Calculated properties

Hf1 I2 O1 [R3m], pressure: 1.5 GPa
functional: TASK
calculated minimum direct band gap: 1.833 eV

Mo1 O2 Sc1 [C2/c]
functional: r²SCAN+U
modulus of rigidity (G): 64 GPa
Young's modulus E: 167 GPa

CoMnFeS4 [P4122]
functional: r2SCAN meta-GGA
mean Bader basin volume V_Bader of Co: 12.3 Å^3
mean Bader basin volume V_Bader of Mn: 9.8 Å^3
mean Bader basin volume V_Bader of Fe: 9.8 Å^3
mean Bader basin volume V_Bader of S: 21.9 Å^3

Ag1 La1 Y1 [Cmcm]
functional: r2SCAN meta-GGA
product of resistivity and electron mean free path along the least favourable axis: 29.9 ×10⁻¹⁶ Ω m²

Au4 Ga3 Hf4 In1 [P-43m], pressure: 2 GPa
functional: PET-OMAD-S (machine-learned potential)
lowest Γ-point phonon frequency excluding acoustic modes (imaginary reported as negative): 81.43 cm⁻¹

La10 P3 Sn3 [P-62m]
functional: r2SCAN meta-GGA
electron count per formula unit in the interstitial region: 0.49

C(110) (Fd-3m) covered by Co(110) (Fm-3m), fit 3
functional: r²SCAN+rVV10 with HSE06 band edges
remark: this method failed a lab check: a barrier's change between two metals on one substrate
n-type Schottky barrier: 4.37 eV
p-type Schottky barrier: 0.934 eV

Tl2ZrBr2Cl4 [C2/m]
functional: r²SCAN+rVV10 shifted to the HSE06 gap
direct absorption onset at α = 1 μm⁻¹: 4.14 eV
calculated onset–gap separation (E_onset − E_gap): 0.21 eV
direct absorption onset at α = 10 μm⁻¹: 4.40 eV
α at 589 nm (direct transitions only): 0.00 per μm
η_max of an ideal 0.5 μm thick solar cell (direct transitions only): 0.0 %

Ag1 Mg1 Pt1 Sr1 [R3m]
functional: r2SCAN meta-GGA
interband ε2 at 0.5 eV: 45
interband ε2 at 0.75 eV: 32
interband ε2 at 1 eV: 35
interband ε2 at 1.25 eV: 28
interband ε2 at 1.5 eV: 15
interband ε2 at 2 eV: 9.1

amorphous 54HfO2–46ZrO2 (mol%)
functional: r²SCAN+rVV10
remark: a learned potential made the glass; this method failed its lab check; its conductivities tend to be low
thermal conductivity (Allen-Feldman, 300 K): 0.879 W/(m·K)
α(300 K): 0.349 mm²/s

Al2 Au4 Cu1 Sr1 [R-3m]
functional: r2SCAN meta-GGA
total DOS at the Fermi energy calculated with SOC: 0.34 per eV per atom

Cs1 S4 Si1 Tb1(011) surface [P212121], terminated by S (out of 3 S), with a half-occupied layer of Tb, S, Si, 2 S (out of 3 S) and Cs beneath
functional: r²SCAN+rVV10
surface energy per unit area: 0.4 J/m²

ScRuIrSn [F-43m], 99Ru Mössbauer spectrum
functional: r2SCAN meta-GGA
chemical isomer shift of Ru relative to ruthenium metal: -0.67 mm/s
signed quadrupole coupling constant (QCC) of Ru: 0.00 mm/s

Ni3 Ta2 Zn1 [P63/mmc]
functional: r2SCAN meta-GGA
calculated E_gap: 0.0 eV

Ge1 N1 Ti2 [P63/mmc]
functional: r2SCAN meta-GGA
formation energy from the elements: -1.3 eV atom⁻¹

Co5 In11 [P2/m]
functional: r2SCAN meta-GGA
maximum local moment m_max: 1.88 μ_B
volume magnetization μ0M: 0.15 T
magnitude of the spin polarization at the Fermi level: 74 %
energetic preference for ferromagnetism over the lowest-lying alternative ordering: 13.8 meV per magnetic atom